Crystal & Space group & Theory & Cell volume V (hexagonal axes) [Å³] & Number of formula units Z \\
\hline
Ac$_{3}$LaTe$_{6}$ & #167 & r²SCAN+rVV10 & 2203 & 6 \\